Computed values

At the DFT-r2SCAN level, CuAl5 in P2/m shows a DOS within ~0.2 eV of E_F of 0.372 states/eV per atom, a direction-averaged ω_p of 9.469 eV and a ρ × λ (directional average) of 7.014 10⁻¹⁶ Ω m².
At the PET-OMAD-S (machine-learned potential) level, AgAl3 in P4/mmm shows an elastic stiffness coefficient c44 of 30.24 GPa, a Poisson's ratio (Voigt–Reuss–Hill average) of 0.329, a v_L (polycrystal) of 5.304 km/s, a v_t (polycrystal) of 2.678 km/s and a Debye characteristic temperature from elastic data of 353.7 K.